According to r²SCAN+rVV10, In4Cl3F (Pmn21, orthorhombic) has an E_above_hull of 46 meV/atom, a crystal binding energy relative to isolated atoms of 3.11 eV/atom and a ρ_calc of 4.56 g/cm^3.
According to DFT-r2SCAN, Ac3Cu2GaO9 (P-3m1, trigonal) has an E_above_hull of 22 meV/atom, a crystal binding energy relative to isolated atoms of 5.60 eV/atom, a ρ_calc of 9.33 g/cm^3 and a formation energy with SOC of -2.478 eV/atom.